First-principles data

Ca3MgFe2(CO3)6 in P-1 / r2SCAN+U / shear modulus of elasticity 37.9 GPa / modulus of elasticity 101 GPa / Poisson's ratio ν 0.33 / calculated density 3.14 g/cc / bulk modulus B 95.1 GPa / universal anisotropy index A^U 1.7
CoRuAl2 in P4/mmm / DFT-r2SCAN / shear modulus of elasticity 126 GPa / modulus of elasticity 306 GPa / Poisson's ratio ν 0.21 / calculated density 7.13 g/cc / bulk modulus B 175 GPa
SrRhCuSi2 in I-4m2 / DFT-r2SCAN / shear modulus of elasticity 52.0 GPa / modulus of elasticity 132 GPa / Poisson's ratio ν 0.27 / calculated density 5.85 g/cc / bulk modulus B 92.2 GPa / universal anisotropy index A^U 0.55
Sr2SnSe3F2 in Pnma / DFT-r2SCAN / shear modulus of elasticity 25.5 GPa / modulus of elasticity 64.7 GPa / Poisson's ratio ν 0.27 / calculated density 5.14 g/cc / bulk modulus B 46.3 GPa / universal anisotropy index A^U 0.21
Sr2Pd6As5 in I4/mmm / DFT-r2SCAN / shear modulus of elasticity 34.5 GPa / modulus of elasticity 92.7 GPa / Poisson's ratio ν 0.34 / calculated density 7.93 g/cc / bulk modulus B 98.4 GPa / universal anisotropy index A^U 0.24
CoPd2F9 in P-3 / DFT-r2SCAN / shear modulus of elasticity 31 GPa / modulus of elasticity 74 GPa
NbPd9Al2 in P4/mmm / DFT-r2SCAN / shear modulus of elasticity 74.4 GPa / modulus of elasticity 197 GPa / Poisson's ratio ν 0.33 / calculated density 10.3 g/cc / bulk modulus B 190 GPa / universal anisotropy index A^U 0.91
Ni6InTe2 in I-4m2 / DFT-r2SCAN / shear modulus of elasticity 36 GPa / modulus of elasticity 99 GPa
Y3Mg2Pt3In in Amm2 / DFT-r2SCAN / shear modulus of elasticity 30.4 GPa / modulus of elasticity 82.5 GPa / Poisson's ratio ν 0.36 / calculated density 8.75 g/cc / bulk modulus B 97.2 GPa / universal anisotropy index A^U 0.50
YNi4Ge in Cmmm / DFT-r2SCAN / shear modulus of elasticity 72.7 GPa / modulus of elasticity 190 GPa / Poisson's ratio ν 0.30 / calculated density 7.99 g/cc / bulk modulus B 161 GPa / universal anisotropy index A^U 0.19
Sc2PtSi in Amm2 / DFT-r2SCAN / shear modulus of elasticity 49.6 GPa / modulus of elasticity 130 GPa / Poisson's ratio ν 0.31 / calculated density 6.99 g/cc / bulk modulus B 111 GPa / universal anisotropy index A^U 2.0
Cs2LiNp3O12 in R-3m / DFT-r2SCAN / shear modulus of elasticity 26.2 GPa / modulus of elasticity 66.5 GPa / Poisson's ratio ν 0.27 / calculated density 6.22 g/cc / bulk modulus B 43.6 GPa / universal anisotropy index A^U 1.2
Mg3Ga9As11 in R3m / DFT-r2SCAN / shear modulus of elasticity 40 GPa / modulus of elasticity 99 GPa
ScMg2Rh3 in P-3m1 / DFT-r2SCAN / shear modulus of elasticity 65.5 GPa / modulus of elasticity 169 GPa / Poisson's ratio ν 0.29 / calculated density 7.28 g/cc / bulk modulus B 136 GPa / universal anisotropy index A^U 0.03
Nb6Mo5Al in Immm / DFT-r2SCAN / shear modulus of elasticity 78.5 GPa / modulus of elasticity 209 GPa / Poisson's ratio ν 0.33 / calculated density 8.80 g/cc / bulk modulus B 210 GPa / universal anisotropy index A^U 0.15
Mn2TiTe6 in C2/m / r2SCAN+rVV10 / shear modulus of elasticity 12.9 GPa / modulus of elasticity 33.6 GPa / Poisson's ratio ν 0.31 / calculated density 6.20 g/cc / bulk modulus B 27.4 GPa / universal anisotropy index A^U 1.8
TiTa2Te4 in C2/m / DFT-r2SCAN / shear modulus of elasticity 43.6 GPa / modulus of elasticity 109 GPa / Poisson's ratio ν 0.25 / calculated density 8.93 g/cc / bulk modulus B 70.9 GPa / universal anisotropy index A^U 0.43
Zr13S24 in P-1 / DFT-r2SCAN / shear modulus of elasticity 28.3 GPa / modulus of elasticity 68.7 GPa / Poisson's ratio ν 0.21 / calculated density 3.82 g/cc / bulk modulus B 33.3 GPa / universal anisotropy index A^U 2.4
La5Fe2Bi in Fmmm / DFT-r2SCAN / shear modulus of elasticity 19.4 GPa / modulus of elasticity 50.0 GPa / Poisson's ratio ν 0.29 / calculated density 6.92 g/cc / bulk modulus B 38.6 GPa / universal anisotropy index A^U 1.5
Er3Ni6Si2 in Im-3m / DFT-r2SCAN / shear modulus of elasticity 78.5 GPa / modulus of elasticity 197 GPa / Poisson's ratio ν 0.26 / calculated density 9.34 g/cc / bulk modulus B 135 GPa / universal anisotropy index A^U 0.22
Zr2Pt2AlBi in I-42d / DFT-r2SCAN / shear modulus of elasticity 61.9 GPa / modulus of elasticity 161 GPa / Poisson's ratio ν 0.30 / calculated density 10.4 g/cc / bulk modulus B 135 GPa / universal anisotropy index A^U 0.05
Mn3FeB4 in Pm / DFT-r2SCAN / shear modulus of elasticity 189 GPa / modulus of elasticity 446 GPa / Poisson's ratio ν 0.18 / calculated density 6.62 g/cc / bulk modulus B 229 GPa / universal anisotropy index A^U 0.22
Ag2BeSnSe4 in I-4 / r2SCAN+rVV10 / shear modulus of elasticity 16 GPa / modulus of elasticity 43 GPa
TiV2Mn4Ga in I4/mmm / DFT-r2SCAN / shear modulus of elasticity 89 GPa / modulus of elasticity 206 GPa
Pd2ZrSb in P63/mmc / DFT-r2SCAN / shear modulus of elasticity 40.0 GPa / modulus of elasticity 110 GPa / Poisson's ratio ν 0.38 / calculated density 9.46 g/cc / bulk modulus B 146 GPa / universal anisotropy index A^U 0.30
Ge(SeO3)2 in P2_1/c / DFT-r2SCAN / shear modulus of elasticity 29.2 GPa / modulus of elasticity 71.7 GPa / Poisson's ratio ν 0.23 / calculated density 4.26 g/cc / bulk modulus B 38.6 GPa / universal anisotropy index A^U 3.9 [observed: density 4.336 g/cm³ (α, monoclinic, single crystal, X-ray density from lattice parameters)]
perovskite CdVO3 / r2SCAN+U / shear modulus of elasticity 93 GPa / modulus of elasticity 242 GPa
C8H8N2O2S4Zn in P-1 / r2SCAN+rVV10 / shear modulus of elasticity 5.4 GPa / modulus of elasticity 14.3 GPa / Poisson's ratio ν 0.31 / calculated density 1.98 g/cc / bulk modulus B 11.7 GPa / universal anisotropy index A^U 2.9
BiScS2 in P2/c / r2SCAN+rVV10 / shear modulus of elasticity 19.3 GPa / modulus of elasticity 52.9 GPa / Poisson's ratio ν 0.37 / calculated density 5.41 g/cc / bulk modulus B 64.8 GPa / universal anisotropy index A^U 8.6
AuSbS2 in P-1 / r2SCAN+rVV10 / shear modulus of elasticity 10.5 GPa / modulus of elasticity 27.8 GPa / Poisson's ratio ν 0.33 / calculated density 6.23 g/cc / bulk modulus B 17.1 GPa / universal anisotropy index A^U 13
CuSO4 in C2/c / r2SCAN+U / shear modulus of elasticity 40 GPa / modulus of elasticity 98 GPa
Ba8IrF2 in C2/m / r2SCAN+rVV10 / shear modulus of elasticity 5.9 GPa / modulus of elasticity 15.1 GPa / Poisson's ratio ν 0.29 / calculated density 4.15 g/cc / bulk modulus B 11.8 GPa / universal anisotropy index A^U 1.2